Task: estimate the r2SCAN+rVV10 result for Na2AcPaSe4 (P2/m).
Answer: field gradient Vzz (Ac) 8.34 ×10²¹ V/m² and field gradient's asymmetry (Ac) 0.93

Q: What does DFT (r2SCAN) give for SrCuCrSe3 (No. 11)?
A: The field gradient Vzz (Sr) is 2.27 ×10²¹ V/m², the field gradient's asymmetry (Sr) is 0.71, the quadrupole coupling size (Sr) is 16.8 MHz, the highest NQR line (Sr) is 2.67 MHz, the field gradient Vzz (Cu) is -1.01 ×10²¹ V/m² and the field gradient's asymmetry (Cu) is 0.84.

Q: What does DFT (r2SCAN) give for monoclinic AgO?
A: The field gradient Vzz (O) is -10.0 ×10²¹ V/m², the field gradient's asymmetry (O) is 0.31, the quadrupole coupling size (O) is 6.22 MHz and the highest NQR line (O) is 1.83 MHz.

Task: estimate the DFT (r2SCAN) result for MgIn2Sn (No. 123).
Answer: field gradient Vzz (Mg) 0.40 ×10²¹ V/m², field gradient's asymmetry (Mg) 0.00, quadrupole coupling size (Mg) 1.95 MHz, highest NQR line (Mg) 0.585 MHz, field gradient Vzz (In) -2.34 ×10²¹ V/m² and field gradient's asymmetry (In) 0.15

Task: estimate the DFT (r2SCAN) result for MgTaCo2 (P4/mmm).
Answer: field gradient Vzz (Mg) -0.87 ×10²¹ V/m², field gradient's asymmetry (Mg) 0.00, quadrupole coupling size (Mg) 4.20 MHz, highest NQR line (Mg) 1.26 MHz, field gradient Vzz (Ta) 10.5 ×10²¹ V/m² and field gradient's asymmetry (Ta) 0.00

Q: What does r2SCAN+rVV10 give for PrTe2Se (No. 63)?
A: The field gradient Vzz (Se) is -7.14 ×10²¹ V/m² and the field gradient's asymmetry (Se) is 0.03.

Task: estimate the DFT (r2SCAN) result for LaRh6GeAs3 (No. 187).
Answer: field gradient Vzz (La) -3.98 ×10²¹ V/m², field gradient's asymmetry (La) 0.00, quadrupole coupling size (La) 19.8 MHz, highest NQR line (La) 4.25 MHz, field gradient Vzz (Ge) -0.58 ×10²¹ V/m² and field gradient's asymmetry (Ge) 0.00

Q: What does DFT (r2SCAN) give for NdCoGa (Pnma)?
A: The field gradient Vzz (Co) is 2.50 ×10²¹ V/m², the field gradient's asymmetry (Co) is 0.25, the quadrupole coupling size (Co) is 25.4 MHz, the highest NQR line (Co) is 5.41 MHz, the field gradient Vzz (Ga) is -4.22 ×10²¹ V/m² and the field gradient's asymmetry (Ga) is 0.91.

Q: What does DFT (r2SCAN) give for Sr2GaPaO6 (No. 14)?
A: The field gradient Vzz (Sr) is -4.37 ×10²¹ V/m², the field gradient's asymmetry (Sr) is 0.56, the quadrupole coupling size (Sr) is 32.3 MHz, the highest NQR line (Sr) is 5.23 MHz, the field gradient Vzz (Ga) is 0.32 ×10²¹ V/m² and the field gradient's asymmetry (Ga) is 0.67.

Task: estimate the DFT (r2SCAN) result for Y2Pd2In (No. 15).
Answer: field gradient Vzz (Y) 3.64 ×10²¹ V/m², field gradient's asymmetry (Y) 0.25, field gradient Vzz (Pd) 14.0 ×10²¹ V/m², field gradient's asymmetry (Pd) 0.08, quadrupole coupling size (Pd) 224 MHz and highest NQR line (Pd) 67.1 MHz

Task: estimate the DFT (r2SCAN) result for Nb5Te4 (No. 87).
Answer: field gradient Vzz (Te) 8.46 ×10²¹ V/m² and field gradient's asymmetry (Te) 0.41

Task: estimate the DFT (r2SCAN) result for MgTi2FeIr2Ga2 (No. 115).
Answer: field gradient Vzz (Mg) 0.22 ×10²¹ V/m², field gradient's asymmetry (Mg) 0.00, quadrupole coupling size (Mg) 1.05 MHz, highest NQR line (Mg) 0.316 MHz, field gradient Vzz (Ti) -1.39 ×10²¹ V/m² and field gradient's asymmetry (Ti) 0.80

Q: What does DFT (r2SCAN) give for MnFe2CuN (P4/mmm)?
A: The field gradient Vzz (Mn) is -5.01 ×10²¹ V/m², the field gradient's asymmetry (Mn) is 0.00, the quadrupole coupling size (Mn) is 40.0 MHz, the highest NQR line (Mn) is 12.0 MHz, the field gradient Vzz (Fe) is -5.01 ×10²¹ V/m² and the field gradient's asymmetry (Fe) is 0.25.

Task: estimate the DFT (r2SCAN) result for Rb3NaPbO4 (No. 14).
Answer: field gradient Vzz (Na) -0.76 ×10²¹ V/m², field gradient's asymmetry (Na) 0.62, quadrupole coupling size (Na) 1.91 MHz, highest NQR line (Na) 1.01 MHz, field gradient Vzz (Pb) 4.77 ×10²¹ V/m² and field gradient's asymmetry (Pb) 0.16

Q: What does r2SCAN+U give for TlCdMoF7 (No. 63)?
A: The field gradient Vzz (Tl) is -5.57 ×10²¹ V/m², the field gradient's asymmetry (Tl) is 0.84, the field gradient Vzz (Cd) is -3.04 ×10²¹ V/m², the field gradient's asymmetry (Cd) is 0.30, the field gradient Vzz (Mo) is -15.0 ×10²¹ V/m² and the field gradient's asymmetry (Mo) is 0.24.

Q: What does r2SCAN+rVV10 give for BiSbTe (No. 62)?
A: The field gradient Vzz (Bi) is -60.4 ×10²¹ V/m², the field gradient's asymmetry (Bi) is 0.01, the quadrupole coupling size (Bi) is 616 MHz, the highest NQR line (Bi) is 103 MHz, the field gradient Vzz (Sb) is -12.5 ×10²¹ V/m² and the field gradient's asymmetry (Sb) is 0.10.

Q: What does r2SCAN+rVV10 give for CuAlBr4 (No. 112)?
A: The field gradient Vzz (Cu) is -0.43 ×10²¹ V/m², the field gradient's asymmetry (Cu) is 0.00, the quadrupole coupling size (Cu) is 2.29 MHz, the highest NQR line (Cu) is 1.14 MHz, the field gradient Vzz (Al) is 0.174 ×10²¹ V/m² and the field gradient's asymmetry (Al) is 0.98.

Task: estimate the DFT (r2SCAN) result for Hf3TaV8 (P3m1).
Answer: field gradient Vzz (Ta) -0.91 ×10²¹ V/m², field gradient's asymmetry (Ta) 0.00, quadrupole coupling size (Ta) 69.5 MHz and highest NQR line (Ta) 14.9 MHz

Task: estimate the r2SCAN+U+rVV10 result for CsPbCo2Br8 (No. 148).
Answer: field gradient Vzz (Cs) 1.80 ×10²¹ V/m², field gradient's asymmetry (Cs) 0.00, quadrupole coupling size (Cs) 0.150 MHz, highest NQR line (Cs) 0.032 MHz, field gradient Vzz (Pb) -1.03 ×10²¹ V/m² and field gradient's asymmetry (Pb) 0.00

Q: What does DFT (r2SCAN) give for Pb2In(PO4)(P2O7) (P21/c)?
A: The field gradient Vzz (In) is 8.32 ×10²¹ V/m², the field gradient's asymmetry (In) is 0.16, the quadrupole coupling size (In) is 155 MHz and the highest NQR line (In) is 25.8 MHz.

Q: What does r2SCAN+rVV10 give for La6SiP2S3 (No. 12)?
A: The field gradient Vzz (P) is 0.61 ×10²¹ V/m² and the field gradient's asymmetry (P) is 0.40.

Q: What does DFT (r2SCAN) give for Sc3Fe7B2 (No. 166)?
A: The field gradient Vzz (B) is -0.71 ×10²¹ V/m², the field gradient's asymmetry (B) is 0.00, the quadrupole coupling size (B) is 0.702 MHz and the highest NQR line (B) is 0.351 MHz.

Q: What does r2SCAN+rVV10 give for ReTcS4 (P-1)?
A: The field gradient Vzz (Re) is 6.61 ×10²¹ V/m², the field gradient's asymmetry (Re) is 0.62, the quadrupole coupling size (Re) is 310 MHz, the highest NQR line (Re) is 87.4 MHz, the field gradient Vzz (Tc) is 2.97 ×10²¹ V/m² and the field gradient's asymmetry (Tc) is 0.54.

Task: estimate the DFT (r2SCAN) result for MgInAlS4 (No. 82).
Answer: field gradient Vzz (S) -8.14 ×10²¹ V/m², field gradient's asymmetry (S) 0.95, quadrupole coupling size (S) 13.7 MHz and highest NQR line (S) 7.78 MHz

Q: What does DFT (r2SCAN) give for VNi4Zn (No. 12)?
A: The field gradient Vzz (V) is -0.44 ×10²¹ V/m², the field gradient's asymmetry (V) is 0.71, the quadrupole coupling size (V) is 0.548 MHz, the highest NQR line (V) is 0.111 MHz, the field gradient Vzz (Zn) is 2.67 ×10²¹ V/m² and the field gradient's asymmetry (Zn) is 0.22.

Task: estimate the DFT (r2SCAN) result for K2Pd2US4 (No. 12).
Answer: field gradient Vzz (K) -1.64 ×10²¹ V/m², field gradient's asymmetry (K) 0.05, quadrupole coupling size (K) 2.40 MHz and highest NQR line (K) 1.20 MHz

Q: What does r2SCAN+U give for Ba2SrFe2O6 (No. 139)?
A: The field gradient Vzz (Ba) is -1.80 ×10²¹ V/m², the field gradient's asymmetry (Ba) is 0.00, the quadrupole coupling size (Ba) is 10.3 MHz, the highest NQR line (Ba) is 5.13 MHz, the field gradient Vzz (Sr) is -5.19 ×10²¹ V/m² and the field gradient's asymmetry (Sr) is 0.00.

Task: estimate the DFT (r2SCAN) result for Sc8In (No. 139).
Answer: field gradient Vzz (In) -6.32 ×10²¹ V/m², field gradient's asymmetry (In) 0.00, quadrupole coupling size (In) 118 MHz and highest NQR line (In) 19.7 MHz

Q: What does DFT (r2SCAN) give for La2NSe (No. 166)?
A: The field gradient Vzz (La) is 0.63 ×10²¹ V/m², the field gradient's asymmetry (La) is 0.00, the quadrupole coupling size (La) is 3.14 MHz, the highest NQR line (La) is 0.673 MHz, the field gradient Vzz (N) is 0.29 ×10²¹ V/m² and the field gradient's asymmetry (N) is 0.00.

Task: estimate the r2SCAN+rVV10 result for K2ZnCl4 (No. 33).
Answer: field gradient Vzz (Zn) -1.50 ×10²¹ V/m², field gradient's asymmetry (Zn) 0.57, quadrupole coupling size (Zn) 4.42 MHz and highest NQR line (Zn) 1.26 MHz

Task: estimate the r2SCAN+rVV10 result for MgTl2Po2 (Ibam).
Answer: field gradient Vzz (Po) -13.8 ×10²¹ V/m² and field gradient's asymmetry (Po) 1

Q: What does r2SCAN+U give for KNa2CoO4 (No. 121)?
A: The field gradient Vzz (O) is 8.02 ×10²¹ V/m², the field gradient's asymmetry (O) is 0.56, the quadrupole coupling size (O) is 4.97 MHz and the highest NQR line (O) is 1.41 MHz.